compound, symmetry, theory, remark, result, experiment
La2Ni2Zn, C2/c, DFT-r2SCAN, -, La 5d partial density of states at the Fermi level per eV per La atom 0.81; La 4f partial density of states at the Fermi level per eV per La atom 0.086; Ni 3d partial density of states at the Fermi level per eV per Ni atom 0.42; Zn 3d partial density of states at the Fermi level per eV per Zn atom 0.010, -
Al₄ZnCuCsGe₄S₁₂, "I4̄, tetragonal", DFT-HSE06, -, computed E_gap 2.9 eV, -
Ga4C2SSe, I-4, DFT-HSE06, -, ΔE_f -0.2 eV per atom, -
MgZnS2, Cm, DFT-r2SCAN, signs depend on the cell's orientation, second-order non-linear optical coefficient d11 4.89 pm/V; second-order non-linear optical coefficient d32 -4.04 pm/V; second-order non-linear optical coefficient d13 -2.69 pm/V; second-order non-linear optical coefficient d12 -2.26 pm/V; second-order non-linear optical coefficient d31 1.86 pm/V; second-order non-linear optical coefficient d33 1.43 pm/V, -
Al₃GaNiY, "Cmcm, orthorhombic", DFT-r2SCAN, "metallic, and in good metals electrons carry most of the heat", B/G 1.55; P-wave velocity V_P 6.14 km s⁻¹; transverse sound velocity 3.62 km s⁻¹; average speed of sound 4.01 km s⁻¹; T_Debye 464 K; amorphous limit of the lattice thermal conductivity 1.1 W/(m·K), -
NiNaPS₄, "I4/mcm, tetragonal", DFT-r2SCAN, -, S NQCC (absolute value) 26.3 MHz; highest-frequency S NQR line 14.2 MHz, -
AlAu₄Sr, "Cmcm, orthorhombic", DFT-r2SCAN, -, DOS at the Fermi level (SOC included) 0.31 per eV per atom, -
orthorhombic Cu2GeSe3, Imm2, DFT-r2SCAN, -, computed E_gap 0.0 eV, band gap 0.78 eV (direct)